Calculated properties

Y2TiSiO7 (space group Cm, monoclinic)
functional: MACE-MPA-0 (machine-learned potential)
volume of the conventional unit cell (Z = 2): 315.1 Å³

Ca3Fe2O6 (space group R-3c, rhombohedral)
functional: GGA-PBEsol
volume of the conventional unit cell (hexagonal axes): 733.9 Å³
number of atoms in the cell: 66
volume per atom: 11.12 Å³

Zn3WO5 (space group Cmc2_1, orthorhombic)
functional: r²SCAN
volume of the conventional unit cell (108 atoms): 1283 Å³

Y2CoRhB4 (space group P21/m)
functional: r²SCAN
volume of the conventional unit cell (16 atoms): 191.8 Å³

V5MnO9F3 (space group Amm2, orthorhombic)
functional: PBE+U
volume of the conventional unit cell (36 atoms): 409.7 Å³

Cs2In2(Te4O10)(TeO3)2 (space group P-1, triclinic)
functional: r²SCAN
volume of the conventional unit cell (Z = 1): 478.9 Å³
volume per atom: 18.42 Å³

Y4Cr3B6 (space group R-3m)
functional: GGA-PBE
volume of the conventional unit cell (hexagonal axes, Z = 3): 541.3 Å³

ZnIn2GeN4 (space group Pmn2_1, orthorhombic)
functional: r²SCAN
volume of the conventional unit cell: 214.4 Å³
number of formula units Z: 2
volume per atom: 13.40 Å³

double perovskite Ba2MnWO6 (space group Fm-3m, cubic)
functional: PET-OMat-S (machine-learned potential)
volume of the conventional unit cell (Z = 4): 579.4 Å³

ZrNbMo2Si4 (space group Pmmm, orthorhombic)
functional: GGA-PBEsol
volume of the conventional unit cell (8 atoms): 122.1 Å³
volume per atom: 15.26 Å³

AgBF4 (space group Cmcm, orthorhombic)
functional: LDA
volume of the conventional unit cell: 293.2 Å³
number of formula units Z: 4

Al4P3Sb (space group R3m)
functional: GGA-PBE
volume of the conventional unit cell (hexagonal axes): 556.5 Å³
number of atoms in the cell: 24

Ba2Nb3O9 (space group Cmmm)
functional: r²SCAN
volume of the conventional unit cell: 394.0 Å³
number of formula units Z: 2
volume per atom: 14.07 Å³

Ta2MoCN2 (space group P3m1, trigonal)
functional: r²SCAN
volume of the conventional unit cell: 64.02 Å³
number of formula units Z: 1

CdCu2ZnO4 (space group P-42m)
functional: MACE-MPA-0 (machine-learned potential)
volume of the conventional unit cell: 96.64 Å³
number of formula units Z: 1
volume per atom: 12.08 Å³

La2GeSi (space group P2_1/m, monoclinic)
functional: r²SCAN
volume of the conventional unit cell: 211.7 Å³
number of formula units Z: 2
volume per atom: 26.46 Å³

BeSi2Sb2 (space group Cmc2_1, orthorhombic)
functional: r²SCAN+rVV10
volume of the conventional unit cell (Z = 8): 933.2 Å³

KTa3W2Ru4As2 (space group P4/mmm, tetragonal)
functional: r²SCAN+rVV10
volume of the conventional unit cell (12 atoms): 200.9 Å³
volume per atom: 16.74 Å³

orthorhombic NaTaO3 (space group Pnma, orthorhombic)
functional: PET-OMAD-S (machine-learned potential)
volume of the conventional unit cell (Z = 4): 235.7 Å³

rock salt CeO
functional: r²SCAN
volume of the conventional unit cell (Z = 4): 122.4 Å³

CrBi2SnO6 (space group R3)
functional: SevenNet-0 (machine-learned potential)
volume of the conventional unit cell (hexagonal axes): 420.7 Å³
number of formula units Z: 3

SrPt2GaGe (space group P4/nmm, tetragonal)
functional: r²SCAN
volume of the conventional unit cell: 197.7 Å³
number of formula units Z: 2

LuLaN2 (space group R-3m, rhombohedral)
functional: GGA-PBEsol
volume of the conventional unit cell (hexagonal axes, 12 atoms): 184.9 Å³
volume per atom: 15.41 Å³

YCoSb2 (space group P4/nmm, tetragonal)
functional: r²SCAN
volume of the conventional unit cell: 178.0 Å³
number of atoms in the cell: 8
volume per atom: 22.25 Å³